DFT results

Within r²SCAN, RhCoY₂C (P4/mmm) is found to have a net magnetic moment μ of 0.0 μB per atom.

Substitutional B on the C site in MgK₂C₂O₆ (R3̄m) (1 out of 8) was studied in vdW-DF-C09, where its net magnetic moment of the simulation cell (spin only) equals 0.932 Bohr magnetons and its highest spin magnetic moment among all atomic sites equals 0.226 Bohr magnetons.

Within r²SCAN, ZnGe₂ (Fm3̄m) is found to have an E_form of 0.3 eV/atom.

sodium octahydridotriborate (NaB₃H₈) (Pmn2₁) was studied in r2SCAN+rVV10, where its shear modulus μ equals 10.2 GPa, its tensile modulus equals 26.0 GPa, its lateral contraction ratio ν equals 0.27, its mass density equals 1.10 g/cm3, its incompressibility K equals 18.4 GPa and its elastic anisotropy (universal index) equals 0.36.

Within r²SCAN, Sr₂PN₃ (Cmcm) is found to have an E_hull of 96 meV atom⁻¹, a cohesive energy Ec of 4.67 eV/atom and a mass density of 4.55 g/cm3.

Ru2ZrGa (P4/mmm) was studied in r²SCAN (remark: metallic, and in good metals electrons carry most of the heat), where its Pugh ratio (K/G) equals 2.38, its longitudinal acoustic velocity equals 5.71 km/s, its shear sound velocity equals 2.96 km/s, its mean sound velocity vm equals 3.32 km/s, its Debye temp. equals 398 K and its glass limit of κ_lat equals 1.1 W/mK.

Within r2SCAN+rVV10, Ca2SnBi2 (P63/mmc) is found to have a hyperbolic spectral bandwidth Δ(ħω) of 0.00 eV and a mean interband ε″ (800–2500 nm) of 28.

Within AMSET (r2SCAN's bands fitted to HSE06's, with spin-orbit coupling), BiSrKTeO₆ (P1̄) (temperature: 300, bands: hse06, carriers: holes, doping: 19) is found to have a S (AMSET, p = 10¹⁹ cm⁻³, T = 300 K) of 222 μV/K.

PdKCl₂F (P4/mmm) was studied in HSE06, where its calculated VBM–CBM gap equals 1.9 eV.

C₁₅H₁₅NO₄ (P1̄) was studied in r2SCAN+rVV10 shifted to the HSE06 gap, where its refractive index n (λ → ∞) equals 1.78, its electronic dielectric constant equals 3.17, its n(589 nm) equals 1.85, its static electronic birefringence equals 0.292, its birefringence value (Δn) at λ = 589 nm equals 0.344 and its direct absorption edge (α = 1 μm⁻¹) equals 2.98 eV.

A vacant N site in calcium thiocyanate (Ca(SCN)₂) (C2/c) was studied in r2SCAN with HSE06 band edges, where its number of unpaired electrons per defect of charge +1 equals 0.00, its number of unpaired electrons per defect of charge 0 equals 1, its number of unpaired electrons per defect of charge -2 equals 1 and its number of unpaired electrons per defect of charge -3 equals 0.00.

LaYAs2 (R-3m) was studied in r2SCAN+rVV10, where its ε2 at 3 eV excluding the intraband (Drude) term equals 9.2 and its ε2 at 5 eV excluding the intraband (Drude) term equals 8.9.